TiSTe [R-3m], sheet, 2 layers
functional: rVV10
cleavage energy: 0.4 J/m²